{"formula": "D022 NbAl₃", "xc": "PET-OMat-S (machine-learned potential)", "volume of the conventional unit cell [Å³]": 128.2, "number of atoms in the cell": 8, "volume per atom [Å³]": 16.03}
{"formula": "Pb₂ZrTiO₆", "sg": "P4/mmm, tetragonal", "xc": "SevenNet-0 (machine-learned potential)", "volume of the conventional unit cell (10 atoms) [Å³]": 138.0}
{"formula": "InMo3O6", "sg": "Cm", "xc": "r2SCAN", "volume of the conventional unit cell [Å³]": 303.8, "number of formula units Z": 2}
{"formula": "CoCrGe₂", "sg": "P2₁, monoclinic", "xc": "PET-OMat-S (machine-learned potential)", "volume of the conventional unit cell [Å³]": 105.5, "number of formula units Z": 2}
{"formula": "Ho₂Mn₆Fe₁₁", "sg": "R3̄m, rhombohedral", "xc": "PBE", "volume of the conventional unit cell (hexagonal axes, 57 atoms) [Å³]": 725.6, "volume per atom [Å³]": 12.73}
{"formula": "ScAsO₄", "sg": "Cmmm, orthorhombic", "xc": "PET-OMAD-S (machine-learned potential)", "volume of the conventional unit cell (Z = 2) [Å³]": 128.9}
{"formula": "CuIr", "sg": "P3̄m1, trigonal", "xc": "MACE-MPA-0 (machine-learned potential)", "volume of the conventional unit cell [Å³]": 107.7, "number of formula units Z": 4}
{"formula": "GeSi₇", "sg": "R3m, rhombohedral", "xc": "Tersoff (force field)", "volume of the conventional unit cell (hexagonal axes, 24 atoms) [Å³]": 488.0, "volume per atom [Å³]": 20.34}
{"formula": "Cu4Pd2Co8NiPt", "sg": "I4/mmm", "xc": "LDA", "volume of the conventional unit cell (Z = 2) [Å³]": 358.4}
{"formula": "Ca₂NbSnO₆", "sg": "I4/m, tetragonal", "xc": "PET-MAD-S 1.6 (machine-learned potential)", "volume of the conventional unit cell [Å³]": 251.1, "number of formula units Z": 2, "volume per atom [Å³]": 12.55}
{"formula": "Y4MgN3", "sg": "P63/mmc", "xc": "r2SCAN", "volume of the conventional unit cell [Å³]": 293.6, "number of atoms in the cell": 16, "volume per atom [Å³]": 18.35}
{"formula": "Sr₂FeTiO₆", "sg": "P4/mmm, tetragonal", "xc": "r2SCAN+U", "volume of the conventional unit cell (Z = 1) [Å³]": 116.9}
{"formula": "AmB2O4Cl", "sg": "P-1", "xc": "r2SCAN", "volume of the conventional unit cell [Å³]": 207.0, "number of atoms in the cell": 16}
{"formula": "BeAl2SiN4", "sg": "Pmn21", "xc": "r2SCAN", "volume of the conventional unit cell (16 atoms) [Å³]": 150.1}
{"formula": "CdB", "sg": "R3̄m, rhombohedral", "xc": "PBEsol", "volume of the conventional unit cell (hexagonal axes) [Å³]": 158.7, "number of formula units Z": 6, "volume per atom [Å³]": 13.23}
{"formula": "Tl₃FeI₅", "sg": "Ibam, orthorhombic", "xc": "r2SCAN+U+rVV10", "volume of the conventional unit cell [Å³]": 1329, "number of formula units Z": 4}